Computed values

LDA run on lithium zinc phosphide (LiZnP) (F4̄3m, #216) finished: unit-cell volume = 176.6 Å³, number of formula units Z = 4